First-principles data

Q: What does r²SCAN+U give for Li2Mn(SO4)2 (P21/c) (at 300 K)?
A: The cutoff frequency for 50% of the phonon heat transport is 56 cm^-1 and the cutoff frequency for 90% of the phonon heat transport is 153 cm^-1.

Task: estimate the r²SCAN result for AgRu2(P2O7)2 (P-1) (at 300 K).
Answer: cutoff frequency for 90% of the phonon heat transport 291 cm^-1